With GGA-PBEsol, we obtain for Ga4GeSb2Te [I-42m] a unit-cell volume of 438.6 Å³ and a number of formula units Z of 2.
With LAK, we obtain for GaAl3N4 [P-43m] a unit-cell volume (8 atoms) of 86.48 Å³.
With PET-OMAD-S (machine-learned potential), we obtain for Nb<sub>8</sub>In intermetallic [I4/mmm, No. 139] a volume of the unit cell (18 atoms) of 324.3 Å³ and a volume per atom of 18.01 Å³.
Calculations on KVF<sub>2</sub>Cl<sub>2</sub> [P4/mmm, No. 123] with MACE-MPA-0 (machine-learned potential) yield a unit cell volume (Z = 1) of 132.5 Å³.
With MACE-MPA-0 (machine-learned potential), we obtain for PbSrHfTiO<sub>6</sub> [F-43m, No. 216] a unit-cell volume (Z = 4) of 533.0 Å³.
Calculations on Pt<sub>5</sub>NiGe<sub>2</sub>Si<sub>2</sub> [Cm, No. 8] with LDA yield a unit cell volume (20 atoms) of 291.8 Å³ and a volume per atom of 14.59 Å³.
Calculations on B3N2As [Fmm2] with GFN1-xTB (tight binding) yield a conventional cell volume of 281.3 Å³, a number of atoms in the cell of 24 and a volume per atom of 11.72 Å³.
Calculations on CoRuO<sub>2</sub>(BO<sub>3</sub>) [P2<sub>1</sub>/c, No. 14] with r2SCAN+U yield a cell volume of 300.5 Å³, a number of formula units Z of 4 and a volume per atom of 9.390 Å³.
Calculations on BaZnGa<sub>3</sub> intermetallic [I-4m2, No. 119] with r²SCAN yield a volume of the conventional unit cell (Z = 2) of 220.4 Å³ and a volume per atom of 22.04 Å³.
Calculations on HfZr2Ir [I-42m] with r²SCAN yield a unit cell volume (32 atoms) of 658.9 Å³.
With r²SCAN, we obtain for Mn<sub>4</sub>Pd<sub>7</sub>Au intermetallic [P-1, No. 2] a unit cell volume of 181.2 Å³ and a number of formula units Z of 1.
Calculations on BaPt<sub>2</sub>Ag<sub>2</sub>Au intermetallic [Cccm, No. 66] with GGA-PBEsol yield a volume of the unit cell of 487.5 Å³ and a number of atoms in the cell of 24.
With MS2, we obtain for caesium tin iodide [Pnma, No. 62] (remark: it relaxed far from the starting structure) a volume of the conventional unit cell of 949.6 Å³, a number of formula units Z of 4 and a volume per atom of 47.48 Å³.
Calculations on La<sub>2</sub>Co<sub>8</sub>AlGa intermetallic [Immm, No. 71] with GGA-PBEsol yield a cell volume V of 345.1 Å³ and a number of formula units Z of 2.
With MACE-MPA-0 (machine-learned potential), we obtain for LiV2O5 [Pmmn] a unit cell volume (Z = 2) of 201.7 Å³ and a volume per atom of 12.60 Å³.
With r²SCAN, we obtain for ordered SnSe<sub>1.25</sub>S<sub>0.75</sub> [Cm, No. 8] a volume of the conventional unit cell of 621.6 Å³ and a number of atoms in the cell of 24.
With r2SCAN+rVV10, we obtain for CsK2InBr6 [R3] a volume of the conventional unit cell (hexagonal axes) of 1164 Å³ and a number of formula units Z of 3.
With MACE-MPA-0 (machine-learned potential), we obtain for ScPtAgGa intermetallic [F-43m, No. 216] a unit cell volume of 273.7 Å³, a number of formula units Z of 4 and a volume per atom of 17.11 Å³.
With r²SCAN, we obtain for BaCaSn<sub>3</sub> intermetallic [P4<sub>2</sub>/mmc, No. 131] a unit-cell volume of 330.4 Å³ and a number of atoms in the cell of 10.
Calculations on lead uranate [R-3m, No. 166] with BEEF-vdW yield a unit cell volume (hexagonal axes) of 263.7 Å³ and a number of formula units Z of 3.
Calculations on strontium copper gold antimonide (Sr<sub>4</sub>CuAuSb<sub>2</sub>) [P4/mmm, No. 123] with HSE06 yield a unit cell volume (8 atoms) of 245.4 Å³.
With GGA-PBEsol, we obtain for YBi<sub>3</sub>O<sub>4</sub>Se<sub>2</sub> [Amm2, No. 38] a unit-cell volume (20 atoms) of 358.1 Å³.
With r²SCAN, we obtain for titanium molybdenum germanide (Ti<sub>2</sub>MoGe<sub>2</sub>) [C2/m, No. 12] a unit cell volume of 162.5 Å³ and a number of atoms in the cell of 10.
With PET-OMat-S (machine-learned potential), we obtain for ScHf<sub>2</sub>Zr intermetallic [Pmm2, No. 25] a cell volume of 91.64 Å³ and a number of formula units Z of 1.